{"formula": "NiGe", "sg": "#216", "xc": "DFT-LDA", "unit cell volume (Z = 4) [Å³]": 137.5}